r²SCAN+rVV10 and r²SCAN run on Rb6HgS4 (P63mc, hexagonal) finished: maximum longitudinal piezoelectric modulus e = 0.39 C/m², longitudinal d_max = 29.3 pC/N, maximum piezoelectric strain constant in shear = 31.7 pC/N, magnitude of the hydrostatic piezoelectric coefficient dh = 7.5 pC/N, longitudinal piezoelectric g constant maximised over direction = 352 mV m/N, largest electromechanical coupling k_t² = 7.8 %
r2SCAN run on CaAlSn (P63/mmc, hexagonal) finished: L* = 80, CIELAB a* (+ red, − green) = -1, b* value = 0.00, chroma (C*ab) = 1
r²SCAN+rVV10 run on RbInBr3 (P-3, trigonal) finished: bulk elastic modulus = 15 GPa
HSE06 run on Sr2Au2Sb (Immm, orthorhombic), substitutional Bi on the Sb site, dopant: Bi, 16.7% finished: electronic density of states near the Fermi level (within about 0.4 eV) = 0.408 states/eV per atom
r2SCAN run on Lu3Ni6Si2 (Im-3m) finished: average volume per atom = 14.4 Å3/atom
HSE06 run on Ta3Pt2Ni (P21/m, monoclinic) finished: electronic density of states near the Fermi level (within about 0.4 eV) = 0.435 states/eV per atom
r2SCAN run on La4Bi2O9 (P1, triclinic) (remark: signs depend on the cell's orientation) finished: piezoelectric strain constant d21 = 3.2 pC/N, piezoelectric strain constant d22 = -8.3 pC/N, piezoelectric strain constant d23 = -1.2 pC/N, piezoelectric strain constant d24 = 5.5 pC/N, piezoelectric strain constant d25 = 60.4 pC/N, piezoelectric strain constant d26 = -27.6 pC/N
r2SCAN run on MnCoAs2 (P-3m1, trigonal) finished: unsigned quadrupole coupling constant (QCC) of Co = 16.1 MHz, maximum cobalt nuclear quadrupole resonance (NQR) frequency = 3.44 MHz, Vzz(As) = 4.68 ×10²¹ V/m², asymmetry parameter η of the As EFG tensor = 0.01, unsigned quadrupole coupling constant (QCC) of As = 35.2 MHz, maximum arsenic nuclear quadrupole resonance (NQR) frequency = 17.6 MHz
r2SCAN run on CuSeO4 (P-1), at 300 K finished: frequency ω at which the normalized cumulative κL reaches 50% = 57 cm⁻¹
r2SCAN run on Rh5In4Sn (P4/mmm) finished: average volume per atom = 16.6 Å3/atom
r²SCAN+rVV10 shifted to the HSE06 gap run on C28H28CuN2O8 (P-1, triclinic) finished: long-wavelength index of refraction = 1.72, electronic part of the relative permittivity (εel) = 2.97, real refractive index (589 nm) = 1.76, optical anisotropy Δn in the long-wavelength limit = 0.215, birefringence at a wavelength of 589 nm = 0.236, Abbe coefficient = 26
r2SCAN run on InAl3P3Sb (R3m) finished: lowest optical phonon frequency at Γ (imaginary shown as negative) = 49.31 cm⁻¹
r2SCAN run on Ti5C2N3 (Immm, orthorhombic), (001)-plane biaxial strain: +1.5% finished: average volume per atom = 10.0 Å3/atom
r2SCAN run on Sc4Mo2Ga3C3 (C2/c) finished: formation enthalpy = -0.64 eV atom⁻¹
HSE06 run on Pt6Cu5 (P1), Zn substituting for Cu (site 4 of 5), 1 in 15 finished: electronic density of states near the Fermi level (within about 0.4 eV) = 0.432 states/eV per atom
r2SCAN run on Mg7Ga5 (C2/m, monoclinic) (remark: elastically unstable) finished: elastic modulus c11 = 78.6 GPa, elastic modulus c12 = 49.9 GPa, elastic modulus c13 = 29.3 GPa, elastic modulus c22 = 51.4 GPa, elastic modulus c23 = 48.9 GPa, elastic modulus c33 = 70.2 GPa